Simulation summary

Compound, Space group, Functional, Remark, Result
NbIr3Zn2, P-3m1, r2SCAN, -, magnetic moment 0.00 μB per formula unit
EuC2, C2/c, r2SCAN, other calculations of this phase find no net moment, net moment per formula unit 6.91 μB
Fr2KCeF6, No. 225, r2SCAN+U, -, net magnetic moment 1.0 μB per formula unit
ZrFeAl, Amm2, r2SCAN, the magnetic order is undecided, total magnetic moment 0.49 μB/formula unit
NaNbSe2, No. 194, r2SCAN, -, M_tot per f.u. 0.00 μ_B
Hg4TeS3, No. 31, r2SCAN+rVV10, -, total spin moment per formula unit 0.00 μB
Mg15Hf16ZrN32, No. 115, r2SCAN, -, total magnetic moment 0.00 μB per formula unit
CsRbMn2Br6, P-6m2, SOGGA, not the ground state, magnetic moment 10.0 μB per formula unit
RbCa2Ta3O10, No. 123, PBE, -, total magnetic moment 0.00 μB per formula unit
PdAgH2, No. 166, r2SCAN, -, net moment 0.00 μB/formula unit
CsYZnSe3, Cmcm, r2SCAN, -, M_tot 0.00 μB per formula unit
YCo2Sb2, No. 139, r2SCAN-L, -, total spin moment 1.59 μB/formula unit
Ti2Re4Fe7, No. 166, LDA, the magnetic order is undecided, total magnetic moment 3.65 μB per formula unit
Ca2Zn2ThSi3O12, No. 142, r2SCAN, -, M_tot 0.00 μB per formula unit
RuCoAl, No. 107, PBEsol, another spin order may be lower, net magnetic moment 2.04 μB/formula unit
Ba2RuPbS6, P4/mmm, PBEsol, another spin order may be lower, magnetic moment 3.01 μB per formula unit
K2NaFeO2, P42/mnm, r2SCAN, -, magnetic moment per formula unit 0.00 μB
Tl2S, P42/mnm, rev-vdW-DF2, -, total magnetic moment 0.00 μB/formula unit
LiScIn2Br6, No. 225, r2SCAN+rVV10, -, total magnetic moment per formula unit 0.00 μB
Mn4FeAl5, No. 123, PBEsol, other calculations of this phase find no net moment, magnetic moment per formula unit 8.61 μB
Ti3Co2Cu, No. 123, LDA, -, magnetic moment 0.00 μB per formula unit
Ni3Si, Pm-3m, MS2, -, net moment per formula unit 0.26 μB
FeNiRh4Ga2, No. 123, r2SCAN, -, magnetic moment 6.30 μB per formula unit
K2Mg2Al2(OH)F11, No. 19, r2SCAN, -, magnetic moment 0.00 μB/formula unit
Mg2SeS, No. 115, r2SCAN+rVV10, -, net moment 0.00 μB/formula unit
TiVO4, No. 31, PBE+U, -, magnetic moment 1.00 μB/formula unit
YCoO3, No. 62, r2SCAN+U, -, total spin moment 0.00 μB per formula unit
zircon-type HoVO4, -, rev-vdW-DF2+U, other calculations of this phase find no net moment, net moment 4.00 μB/formula unit
α-Li3BO3, -, r2SCAN, -, total spin moment 0.00 μB per formula unit
Y3CoNi2, No. 123, PBEsol+SOC, -, net moment 0.49 μB/formula unit
Sc3FeAl3Ge2, No. 189, r2SCAN, -, total magnetic moment 0.00 μB/formula unit
OsP6O12, No. 148, rev-vdW-DF2, another spin order may be lower, net magnetic moment 1.99 μB/formula unit